First-principles data

Calculations on amorphous Ta0.62Si0.38 alloy with DFT (r2SCAN) (remark: a learned potential made the glass) yield a lattice vibrational entropy at 300 K of 3.79 k_B per atom and a zero-point vibrational energy of 38.0 meV per atom.
Calculations on a-In0.66Sn0.23Zr0.11O1.67 with r2SCAN+rVV10 (remark: a learned potential made the glass) yield a lattice vibrational entropy at 300 K of 2.59 k_B per atom and a zero-point vibrational energy of 62.9 meV per atom.
With r2SCAN+rVV10, we obtain for amorphous Si59B29Al7Ba5 oxide (remark: a learned potential made the glass) a lattice vibrational entropy at 300 K of 1.78 k_B per atom and a zero-point vibrational energy of 108 meV per atom.
With r2SCAN+rVV10, we obtain for a-Hf0.7Nb0.3O2.15 (remark: a learned potential made the glass) a lattice vibrational entropy at 300 K of 2.37 k_B per atom and a zero-point vibrational energy of 69.6 meV per atom.
With r2SCAN+rVV10, we obtain for amorphous zirconium magnesium lanthanum oxynitride (Mg/(Zr+Mg+La) = 0.29, La/(Zr+Mg+La) = 0.14, N/(N+O) = 0.5) (remark: a learned potential made the glass) a lattice vibrational entropy at 300 K of 2.37 k_B per atom and a zero-point vibrational energy of 66.1 meV per atom.
With r2SCAN+rVV10, we obtain for amorphous As22Se49S29 (remark: a learned potential made the glass) a lattice vibrational entropy at 300 K of 4.79 k_B per atom and a zero-point vibrational energy of 30.6 meV per atom.
With r2SCAN+rVV10, we obtain for a-La0.4Hf0.33Al0.27O1.665 (remark: a learned potential made the glass) a lattice vibrational entropy at 300 K of 2.54 k_B per atom and a zero-point vibrational energy of 66.3 meV per atom.
Calculations on a-Sn0.51Zn0.29Zr0.11In0.09O1.665 with r2SCAN+rVV10 (remark: a learned potential made the glass) yield a lattice vibrational entropy at 300 K of 2.51 k_B per atom and a zero-point vibrational energy of 65.1 meV per atom.
With DFT (r2SCAN), we obtain for amorphous Ni0.59Al0.22Nb0.12W0.07 alloy (remark: a learned potential made the glass; some cells are partly ordered) a lattice vibrational entropy at 300 K of 3.55 k_B per atom and a zero-point vibrational energy of 38.2 meV per atom.
Calculations on a-Ta–Si (60 at.% Ta and 40 at.% Si) with DFT (r2SCAN) (remark: a learned potential made the glass) yield a lattice vibrational entropy at 300 K of 3.74 k_B per atom and a zero-point vibrational energy of 38.6 meV per atom.
With r2SCAN+rVV10, we obtain for a-B-N-H (38 at.% N and 24 at.% H, balance B, 3.210 g/cc) (remark: a learned potential made the glass; the glass is under strong stress) a lattice vibrational entropy at 300 K of 0.433 k_B per atom and a zero-point vibrational energy of 204 meV per atom.
Calculations on amorphous W–Ir–Ta alloy (50 at.% W, 40 at.% Ir and 10 at.% Ta) with DFT (r2SCAN) (remark: a learned potential made the glass) yield a lattice vibrational entropy at 300 K of 4.69 k_B per atom and a zero-point vibrational energy of 24.7 meV per atom.
With r2SCAN+rVV10, we obtain for amorphous boron calcium aluminum oxynitride (Ca/(B+Ca+Al) = 0.37, Al/(B+Ca+Al) = 0.05, N/(N+O) = 0.44) (remark: a learned potential made the glass) a lattice vibrational entropy at 300 K of 1.82 k_B per atom and a zero-point vibrational energy of 106 meV per atom.
With DFT (r2SCAN), we obtain for amorphous Fe0.57W0.13Co0.1P0.2 alloy (remark: a learned potential made the glass) a lattice vibrational entropy at 300 K of 3.58 k_B per atom and a zero-point vibrational energy of 38.3 meV per atom.
Calculations on amorphous Ge34As15Se51 with r2SCAN+rVV10 (remark: a learned potential made the glass) yield a lattice vibrational entropy at 300 K of 4.73 k_B per atom and a zero-point vibrational energy of 28.0 meV per atom.
With r2SCAN+rVV10, we obtain for a-Ge0.2As0.44Se0.36 (remark: a learned potential made the glass) a lattice vibrational entropy at 300 K of 4.69 k_B per atom and a zero-point vibrational energy of 28.4 meV per atom.
Calculations on a-Ta0.94Al0.06O2.44 with r2SCAN+rVV10 (remark: a learned potential made the glass) yield a lattice vibrational entropy at 300 K of 2.43 k_B per atom and a zero-point vibrational energy of 72.6 meV per atom.
Calculations on amorphous C53H47 at 1.947 g/cm³ with r2SCAN+rVV10 (remark: a learned potential made the glass; the glass is under strong stress) yield a lattice vibrational entropy at 300 K of 0.548 k_B per atom and a zero-point vibrational energy of 241 meV per atom.
With r2SCAN+rVV10, we obtain for amorphous In72Ga18Zn10 oxide (remark: a learned potential made the glass) a lattice vibrational entropy at 300 K of 2.67 k_B per atom and a zero-point vibrational energy of 61.5 meV per atom.
Calculations on amorphous Cu0.69Hf0.31 alloy with DFT (r2SCAN) (remark: a learned potential made the glass) yield a lattice vibrational entropy at 300 K of 4.51 k_B per atom and a zero-point vibrational energy of 27.0 meV per atom.
With r2SCAN+rVV10, we obtain for amorphous Hf56Ti44 oxide (remark: a learned potential made the glass) a lattice vibrational entropy at 300 K of 2.27 k_B per atom and a zero-point vibrational energy of 71.1 meV per atom.
Calculations on melt-quenched amorphous In-Si-Sn-O (cation ratio In:Si:Sn = 51:26:23) with r2SCAN+rVV10 (remark: a learned potential made the glass) yield a lattice vibrational entropy at 300 K of 2.33 k_B per atom and a zero-point vibrational energy of 74.7 meV per atom.
Calculations on a-Si–Te–S (20 at.% Si, 50 at.% Te and 30 at.% S) with r2SCAN+rVV10 (remark: a learned potential made the glass) yield a lattice vibrational entropy at 300 K of 4.67 k_B per atom and a zero-point vibrational energy of 36.0 meV per atom.
Calculations on a-Zn0.3Sn0.28In0.24Ga0.18O1.49 with r2SCAN+rVV10 (remark: a learned potential made the glass) yield a lattice vibrational entropy at 300 K of 2.56 k_B per atom and a zero-point vibrational energy of 64.1 meV per atom.
Calculations on amorphous Hf60Ti40 oxide with r2SCAN+rVV10 (remark: a learned potential made the glass) yield a lattice vibrational entropy at 300 K of 2.29 k_B per atom and a zero-point vibrational energy of 70.8 meV per atom.
Calculations on amorphous Si67C33 at 2.376 g/cm³ with r2SCAN+rVV10 (remark: a learned potential made the glass) yield a lattice vibrational entropy at 300 K of 1.74 k_B per atom and a zero-point vibrational energy of 82.4 meV per atom.
Calculations on a-Ti0.67Ta0.28Pb0.05O2.09 with r2SCAN+rVV10 (remark: a learned potential made the glass) yield a lattice vibrational entropy at 300 K of 2.25 k_B per atom and a zero-point vibrational energy of 72.6 meV per atom.
With r2SCAN+rVV10, we obtain for a-Si-H (19 at.% H, balance Si, 2.291 g/cc) (remark: a learned potential made the glass) a lattice vibrational entropy at 300 K of 2.15 k_B per atom and a zero-point vibrational energy of 87.6 meV per atom.
Calculations on a-In0.57Zn0.43O1.28 with r2SCAN+rVV10 (remark: a learned potential made the glass) yield a lattice vibrational entropy at 300 K of 2.79 k_B per atom and a zero-point vibrational energy of 58.3 meV per atom.
Calculations on amorphous As27Ge19Te40Se14 with r2SCAN+rVV10 (remark: a learned potential made the glass) yield a lattice vibrational entropy at 300 K of 5.27 k_B per atom and a zero-point vibrational energy of 23.6 meV per atom.
With r2SCAN+rVV10, we obtain for amorphous Sb31Se35Te34 (remark: a learned potential made the glass) a lattice vibrational entropy at 300 K of 5.76 k_B per atom and a zero-point vibrational energy of 19.3 meV per atom.
With r2SCAN+rVV10, we obtain for a-Ta0.74Ge0.26O2.37 (remark: a learned potential made the glass) a lattice vibrational entropy at 300 K of 2.38 k_B per atom and a zero-point vibrational energy of 73.9 meV per atom.